Calculated properties

We ran r2SCAN meta-GGA on InEu3O [No. 221] and found that its Wulff shape elongation is 1, its equilibrium morphology flatness is 1, its area fraction of the dominant facet family in the Wulff shape is 41 %, its weighted surface energy of the Wulff shape is 0.761 J/m2, its E_f of a 5 nm nanoparticle is -1.368 eV/atom and its particle sphericity from the Wulff construction is 0.96.
When manganese [No. 217] is calculated with r2SCAN meta-GGA, the Wulff shape elongation is 1, the equilibrium morphology flatness is 1, the weighted surface energy of the Wulff shape is 1.579 J/m2, the E_f of a 5 nm nanoparticle is 0.291 eV/atom and the particle sphericity from the Wulff construction is 0.98.
We ran r2SCAN meta-GGA on Hf2CN [No. 166] and found that its Wulff shape elongation is 1, its equilibrium morphology flatness is 1, its area fraction of the dominant facet family in the Wulff shape is 99 %, its weighted surface energy of the Wulff shape is 1.742 J/m2, its E_f of a 5 nm nanoparticle is -1.365 eV/atom and its particle sphericity from the Wulff construction is 0.81.
When dmitryivanovite (monocalcium aluminate) is calculated with r2SCAN meta-GGA (remark: with most of the surface rearranged), the Wulff shape elongation is 1.029, the equilibrium morphology flatness is 1.18, the area fraction of the dominant facet family in the Wulff shape is 16 %, the weighted surface energy of the Wulff shape is 1.50 J/m2, the E_f of a 5 nm nanoparticle is -3.169 eV/atom and the particle sphericity from the Wulff construction is 0.95.